Computed values

AgAlSnS4 [I-4] by r2SCAN meta-GGA → unit cell volume 338.5 Å³, number of atoms in the cell 14
YInTe3 [Cmc21] by HSE06+D3 → unit cell volume 648.0 Å³, number of formula units Z 4
CuHg2GaS4 [C2] by SevenNet-l3i5 (machine-learned potential) → unit cell volume (Z = 2) 364.4 Å³
BaTiRuO6 [P312] by SevenNet-0 (machine-learned potential) → unit cell volume 136.7 Å³, number of formula units Z 1
Ti2VWN2 [P4mm] by PET-MAD-S 1.6 (machine-learned potential) → unit cell volume 70.98 Å³, number of atoms in the cell 6, volume per atom 11.83 Å³
NaCuNiF6 [P-31c] by r2SCAN+U → unit cell volume 220.3 Å³, number of atoms in the cell 18, volume per atom 12.24 Å³
MgHfO3 [R-3] by SCAN → unit cell volume (hexagonal axes, Z = 6) 337.3 Å³, volume per atom 11.24 Å³
MgMn4S8 [R-3m] by r2SCAN meta-GGA → unit cell volume (hexagonal axes) 750.0 Å³, number of formula units Z 3